{"formula": "gallium niobate (GaNbO4)", "sg": "I-4, tetragonal", "xc": "r2SCAN+rVV10", "Ga 4s electron count per atom (filled states)": 0.4, "occupied Ga 4s band centre relative to the VBM [eV]": -5.21, "Ga 4p electron count per atom (filled states)": 0.7, "occupied Ga 4p band centre relative to the VBM [eV]": -2.93, "Nb 4d electron count per atom (filled states)": 2.6, "occupied Nb 4d band centre relative to the VBM [eV]": -2.60}
{"formula": "Tl2MoBr4Cl2", "sg": "C2/m", "xc": "HSE06", "calculated VBM–CBM gap [eV]": 1.00}
{"formula": "Zn4V2O9", "sg": "P2_1, monoclinic", "case": "zinc antisite on the vanadium site, 2a position (0.14, 0.17, 0.0), optimal growth conditions for forming this defect", "xc": "r2SCAN with HSE06 band edges", "formation energy with the Fermi level at midgap [eV]": 3.42}
{"formula": "ScCuZn2", "sg": "Cmcm, orthorhombic", "xc": "r2SCAN", "G-modulus [GPa]": 38.1, "Young's modulus [GPa]": 102, "Poisson's ratio ν": 0.33, "theoretical density [g/cm3]": 6.39, "bulk modulus [GPa]": 101, "universal elastic anisotropy index": 0.83}
{"formula": "SrAgVO4", "sg": "P2_1/m, monoclinic", "case": "(001) surface, outermost layer O, subsurface Ag and V", "xc": "r2SCAN", "average surface stress (fxx + fyy)/2 (positive in tension) [N/m]": -0.1}
{"formula": "Li12U3WN12", "sg": "Im-3m, cubic", "xc": "r2SCAN", "theoretical density [g/cm3]": 6.03, "decomposition energy ΔEd (compound minus competing phases) [meV per atom]": 82, "E_coh [eV per atom]": 4.62}
{"formula": "ordered AlSb0.5P0.5", "sg": "I-42d, tetragonal", "case": "(211) surface", "xc": "r2SCAN", "surface energy σ [J/m^2]": 0.88}
{"formula": "apatite-type Eu5(PO4)3Cl", "xc": "r2SCAN", "Bader partial charge averaged over Eu sites [e]": 1.65, "Bader partial charge averaged over P sites [e]": 3.86, "Bader partial charge averaged over O sites [e]": -1.58, "Bader partial charge averaged over Cl sites [e]": -0.82}
{"formula": "F-43m GaP(110) on Fd-3m Si(110)", "xc": "HSE06", "remark": "this method missed its lab check", "conduction band offset Ec(film) − Ec(substrate) [eV]": 0.66, "experimental value": "the interface of Si with GaP: conduction band offset = 0.33 eV (in size, (110) face, amorphous or crystalline Si on GaP(110), photoemission)"}
{"formula": "Ag2MgSiS4", "sg": "I-42m, tetragonal", "case": "n-type conduction", "xc": "r2SCAN+SOC", "S at carrier concentration 1e+18 cm⁻³ and T = 900 K [μV/K]": -466, "S at carrier concentration 1e+19 cm⁻³ and T = 900 K [μV/K]": -272, "S at carrier concentration 1e+20 cm⁻³ and T = 900 K [μV/K]": -108}
{"formula": "scandium aluminate (ScAlO3)", "sg": "P6_3/mmc, hexagonal", "xc": "r2SCAN", "B0 [GPa]": 211, "experimental value": "ScAlO3 (orthorhombic perovskite, Pnma): bulk modulus = 218 GPa (298 K)"}
{"formula": "CsRbCd2SbAs", "sg": "P1, triclinic", "xc": "HISS", "remark": "doubtful: it includes the strain energy of another functional's geometry", "relative energy E_rel (reference: Imm2 ordering) [meV per atom]": 0.557}
{"formula": "C18H16N14O2Zn", "sg": "P-1, triclinic", "xc": "HSE06", "calculated VBM–CBM gap [eV]": 4.00}
{"formula": "Mg2NiGaO6", "sg": "R3, rhombohedral", "case": "(0001) plane strained biaxially by +1%, remaining dimensions unchanged", "xc": "r2SCAN", "mean density of states in a window of roughly ±0.2 eV centred on EF [states/eV per atom]": 0.496, "spin polarization near the Fermi level [%]": -96.70, "highest spin moment of any atom [μB]": 0.173, "E_strain [meV per atom]": 2.414, "half-trace of the in-plane stress tensor (compression negative) [GPa]": 4.437}
{"formula": "LaPd3O4", "sg": "Pm-3n, cubic", "xc": "HSE06", "calculated VBM–CBM gap [eV]": 0.00}
{"formula": "Hf(10-10) [P6_3/mmc] deposited on Cu2CdSiSe4(110) [Pmn2_1]", "xc": "r2SCAN+rVV10", "remark": "this method failed a lab check: work of separation", "work of interfacial separation [J/m^2]": 2.49}